Simulation summary

| Compound | Functional | Remark | S_vib at T = 300 K [k_B per atom] | Zero point energy E_ZP [meV atom⁻¹] |
|---|---|---|---|---|
| a-Si0.72B0.11Al0.1La0.07OxNy (N/(N+O) = 0.38) | r2SCAN+rVV10 | a learned potential made the glass | 1.55 | 105 |
| amorphous B11Fe79Si10 alloy | r²SCAN | a learned potential made the glass | 3.10 | 45.3 |
| amorphous Al88Y6.4Ni5.6 | r²SCAN | a learned potential made the glass | 3.40 | 40.1 |
| amorphous C70Si30 at 2.770 g/cm³ | r2SCAN+rVV10 | a learned potential made the glass | 1.074 | 123 |
| a-Hf0.5Y0.33Zr0.17OxNy (N/(N+O) = 0.22) | r2SCAN+rVV10 | a learned potential made the glass | 2.50 | 64.6 |
| a-Sb10Se15Te75 | r2SCAN+rVV10 | a learned potential made the glass | 6.11 | 16.9 |
| amorphous W68Al14B12Zr6 | r²SCAN | a learned potential made the glass | 3.82 | 39.2 |
| a-As12Sb19Se31Te38 | r2SCAN+rVV10 | a learned potential made the glass | 5.69 | 20.2 |
| a-Ge43Se33Si24 | r2SCAN+rVV10 | a learned potential made the glass | 4.02 | 36.5 |
| amorphous W50B38Nb12 | r²SCAN | a learned potential made the glass | 3.05 | 55.9 |
| a-Al0.63Y0.37O1.5 | r2SCAN+rVV10 | a learned potential made the glass | 1.97 | 79.3 |
| a-Si0.6Ca0.3Al0.1O1.65 | r2SCAN+rVV10 | a learned potential made the glass | 1.91 | 92.2 |
| amorphous Hf60Mg23Ti12Si5 oxide | r2SCAN+rVV10 | a learned potential made the glass | 2.26 | 71.4 |
| amorphous Co0.7Ga0.2B0.1 alloy | r²SCAN | a learned potential made the glass; some cells are partly ordered | 3.45 | 40.8 |
| a-Al0.48Ge0.4Zr0.12O1.76 | r2SCAN+rVV10 | a learned potential made the glass | 1.89 | 83.4 |
| a-As0.5Se0.3Ge0.2 | r2SCAN+rVV10 | a learned potential made the glass | 4.61 | 28.5 |